lead niobate in P-31m / r2SCAN meta-GGA / theoretical VBM–CBM gap 2.49 eV